Simulation summary

r2SCAN with HSE06 band edges run on orthorhombic MgBaO2 (space group Cmcm), point defect Al_Mg, under the most favorable growth conditions for the defect finished: formation energy with Fermi level at valence band top (charge +1) = -3.56 eV, formation energy with Fermi level at valence band top (charge 0) = 1.09 eV